First-principles data

* Sc8CN3 (space group R-3m, no. 166): r²SCAN phonon energy at 50% accumulation of the 77 K electrical resistivity 26 meV
* Ba3Al5 (space group P63/mmc, no. 194): r²SCAN phonon energy at 50% accumulation of the 77 K electrical resistivity 7.4 meV
* BaIr2GaAs (space group I4mm, no. 107): PBEsol + spin-orbit coupling phonon energy at 50% accumulation of the 77 K electrical resistivity 9.2 meV
* Ir4Si5 (space group P21/m, no. 11): r²SCAN phonon energy at 50% accumulation of the 77 K electrical resistivity 10 meV
* NdTl3 (space group Pm-3m, no. 221): r²SCAN phonon energy at 50% accumulation of the 77 K electrical resistivity 7.0 meV
* IrAl4Ge (space group I41/amd, no. 141): r²SCAN phonon energy at 50% accumulation of the 77 K electrical resistivity 13 meV
* Y6S5 (space group C2/m, no. 12): r²SCAN phonon energy at 50% accumulation of the 77 K electrical resistivity 14 meV
* Zr4Sb2AsP (space group P-3m1): r²SCAN phonon energy at 50% accumulation of the 77 K electrical resistivity 17 meV
* YAg (space group Pm-3m, no. 221): r²SCAN phonon energy at 50% accumulation of the 77 K electrical resistivity 7.1 meV
* Ca3CuAg (space group P21/m, no. 11): r²SCAN phonon energy at 50% accumulation of the 77 K electrical resistivity 8.1 meV
* MgNb2B6 (space group P6/mmm, no. 191): r²SCAN phonon energy at 50% accumulation of the 77 K electrical resistivity 24 meV
* Y6Mg5In (space group Cmmm, no. 65): r²SCAN phonon energy at 50% accumulation of the 77 K electrical resistivity 11 meV
* rock-salt ScSb: r²SCAN phonon energy at 50% accumulation of the 77 K electrical resistivity 13 meV
* Nb2Sn (space group I4/mmm, no. 139): PBEsol + spin-orbit coupling phonon energy at 50% accumulation of the 77 K electrical resistivity 18 meV
* 1T-CoTe2: r²SCAN phonon energy at 50% accumulation of the 77 K electrical resistivity 9.3 meV